Rb2SiP4O13 (space group No. 2) was studied in DFT-r2SCAN, where its mean Bader charge (Rb) equals 0.91 e, its mean Bader charge (Si) equals 3.38 e, its mean Bader charge (P) equals 3.88 e and its mean Bader charge (O) equals -1.59 e.
Within DFT-PBEsol, Cu2ZnCdGa2S6 (space group No. 1) (-2.4% equibiaxial strain in (001)) is found to have a calculated band gap of 0.49 eV.
Within DFT-r2SCAN, calcite-type GaBO3 (space group R-3c) is found to have a band edge's slope at 300 K (valence edge at a fixed lattice) of 0.45 meV/K, a band edge's zero point shift (valence edge at a fixed lattice) of 391 meV and a band edge's shift at 300 K (valence edge at a fixed lattice) of 461 meV.
Within DFT-r2SCAN, Ni12B5As (space group No. 71) is found to have a unscreened plasma energy of free electrons of 3.04 eV, a least unscreened plasma energy over polarisations of 2.71 eV, a lowest plasmon of 21.42 eV, a plasmonic quality −ε1/ε2 at 633 nm of 0.32, a sunlight absorbed by an opaque piece of 37 % and a daylight through a 10 nm film of 25 %.
A Sn atom occupying a Sb lattice site (site 4 of 6) in a sheet of Sb2SSeTe (1 in every 18 substituted) was studied in DFT (LDA) (remark: doubtful: the cells may differ in a second way, such as a distortion that only some of them made, so their differences needn't come from the stated change), where its work function equals 5.23 eV.
Zr3Mo (space group No. 44) was studied in DFT-r2SCAN, where its field gradient Vzz (Mo) equals 7.23 ×10²¹ V/m², its field gradient's asymmetry (Mo) equals 0.23, its quadrupole coupling size (Mo) equals 3.84 MHz and its highest NQR line (Mo) equals 1.14 MHz.
Within r²SCAN with HSE06 band edges, interstitial N in B-Ta2O5 (space group C2/c) (in the growth that favours it most) is found to have a formation energy with Fermi level at valence band top (charge +3) of -1.35 eV, a formation energy with Fermi level at valence band top (charge +2) of 1.09 eV, a formation energy with Fermi level at valence band top (charge 0) of 5.32 eV, a formation energy with Fermi level at valence band top (charge -1) of 8.24 eV and a formation energy with Fermi level at valence band top (charge -3) of 15.40 eV.
Within r²SCAN+U, Na2LiTiCl6 (space group No. 1) is found to have an energy above hull of 13 meV/atom and a density of 2.31 g/cm³.
Within DFT-HSE06, La on Ca's site in Ba3CaSi2 (space group Ibam) (remark: further charges may be stable) is found to have a transition level above valence band (+1/0) of 0.34 eV and a transition level below conduction band (+1/0) of 0.00 eV.
a RuAl (100) (Pm-3m) contact on BaTe3 (100) (P-421m) was studied in r²SCAN+rVV10 with HSE06 band edges (remark: this method failed a lab check: a barrier's change between two metals on one substrate), where its electron barrier equals 0.857 eV and its hole barrier equals 0.525 eV.
Within DFT-HSE06, AgPdRhO4 (space group Imma) is found to have an electronic permittivity of 9.00, a refractive index of 3.00, a birefringence of 0.296, a reflectance below the gap of 0.250 and an electronic polarisability of 15.0 Å³ per formula unit.
the Fe3Zn(112) surface (space group No. 65) was studied in DFT-r2SCAN, where its surface energy equals 2.09 J/m2.